DFT results

BaBi2O4 (space group P63/mmc) / r2SCANh / net moment per formula unit 0.00 μB
cubic TlSe (space group Fm-3m) / DFT (r2SCAN) / net moment per formula unit 0.00 μB
FeCo4Ni2CuB4 (space group Pm) / DFT (r2SCAN) / net moment per formula unit 0.00 μB
Mn3V2PtC2 (space group Cm) / r2SCAN+rVV10 (remark: doubtful; another spin order may be lower) / net moment per formula unit 5.42 μB
orthorhombic MnO (space group Cmc2_1) / SCAN+rVV10 / net moment per formula unit 0.00 μB
orthorhombic SrSnSeS (space group Pmm2) / r2SCAN+rVV10 / net moment per formula unit 0.00 μB
cubic PbRuO3 (space group Pm-3m) / PBE+rVV10L (remark: another spin order may be lower) / net moment per formula unit 1.51 μB
monoclinic IrCo4Pt (space group C2) / DFT (r2SCAN) (remark: another spin order may be lower) / net moment per formula unit 8.07 μB
orthorhombic Tm3Pd4Ge4 (space group Immm) / DFT (r2SCAN) (remark: 4f moments left out) / net moment per formula unit 0.00 μB
tetragonal Ni2Cu (space group I4_1/amd) / r2SCAN+rVV10 (remark: another spin order may be lower) / net moment per formula unit 1.16 μB
rhombohedral K2AcNp3O12 (space group R-3m) / DFT (r2SCAN) / net moment per formula unit 2.00 μB
NaHoS2 (space group R-3m) / DFT (r2SCAN) (remark: not the ground state) / net moment per formula unit 4.0 μB
juangodoyite Na2Cu(CO3)2 (space group P21/c) / DFT (r2SCAN) (remark: the magnetic order is undecided) / net moment per formula unit 1.00 μB
monoclinic K2NaPuCl6 (space group P2_1/c) / r2SCAN+rVV10 / net moment per formula unit 0.00 μB
orthorhombic La2PdGa (space group Pmmn) / DFT (r2SCAN) / net moment per formula unit 0.00 μB
monoclinic Cs3CaV2O8 (space group C2/m) / DFT (r2SCAN) / net moment per formula unit 1.00 μB
In2ONF (space group Ibca) / r2SCAN+rVV10 / net moment per formula unit 0.00 μB
tetragonal Fe5GaGe2 (space group I4/mmm) / DFT (r2SCAN) / net moment per formula unit 13.45 μB
Cs2RbCoO6 (space group Fm-3m) / HSEsol (remark: another spin order may be lower) / net moment per formula unit 6.0 μB
SrFeP2O7 (space group P21/c) / r2SCAN+U / net moment per formula unit 0.00 μB
cubic NbCrMnAl (space group F-43m) / DFT (r2SCAN) / net moment per formula unit 3.0 μB
orthorhombic SrPtIn4 (space group Cmcm) / r2SCAN+rVV10 / net moment per formula unit 0.00 μB
Y6Pt7Cu (space group R-3) / DFT (r2SCAN) / net moment per formula unit 0.00 μB
trigonal RhCoNiAl3 (space group P3m1) / DFT (LDA) / net moment per formula unit 0.00 μB
hexagonal Sr3CrN3 (space group P6_3/m) / DFT (r2SCAN) / net moment per formula unit 0.00 μB
Zn2SiO4 (space group I-42m) / DFT (r2SCAN) / net moment per formula unit 0.00 μB
trigonal VCrSe2 (space group P-3m1) / vdW-DF-cx (remark: not the ground state) / net moment per formula unit 5.24 μB
rhombohedral LiZr6Zn7 (space group R-3) / DFT (r2SCAN) / net moment per formula unit 0.00 μB
tetragonal CoAu (space group P4/mmm) / DFT (PBE) (remark: another spin order may be lower) / net moment per formula unit 1.76 μB
V4GeSiC2 (space group P-6m2) / DFT (r2SCAN) / net moment per formula unit 0.00 μB
tetragonal MgHgSe2 (space group P-4m2) / r2SCAN+rVV10 / net moment per formula unit 0.00 μB
monoclinic Fe3Pt (space group P2/m) / DFT (PBEsol) (remark: another spin order may be lower) / net moment per formula unit 8.46 μB